DFT results

At the r2SCAN meta-GGA level, Hg3ZnSe4 (space group Amm2) (ε_biax = +0.5% in the (100) plane) shows a longest center-to-vertex distance in the Hg coordination polyhedron of 2.694 Å and an εzz (z normal to the (100) plane) of -0.498 %.